crystal	space group	case	functional	theoretical band gap Eg [eV]	experiment
β-tellurium(I) iodide	C2/m, no. 12	-	r²SCAN+D4	0.96	band gap = 0.78 eV (β, single crystal, thermal gap from conductivity, electrical conductivity vs temperature)
cubic Be2C (diberyllium carbide)	Fm-3m, no. 225	-0.8% axial strain in the [111] direction	HSE06	1.91	-
zinc-blende ZnS	F-43m	-1.5% uniaxial strain along [001]	HSE06@PBE	3.37	unstrained ZnS (zinc blende, F-43m): band gap = 3.68 eV (direct, bulk)
orthorhombic OsOF5 (osmium(VII) oxide pentafluoride)	Pnma, no. 62	-	r²SCAN+rVV10	1.27	-